DFT (r2SCAN) run on Y4InN5 (space group R-3m) finished: volume of the conventional unit cell (hexagonal axes, 30 atoms) = 427.3 Å³
r²SCAN+SOC run on La4N2Te3 (space group #15) finished: volume of the conventional unit cell (Z = 4) = 1051 Å³, volume per atom = 29.20 Å³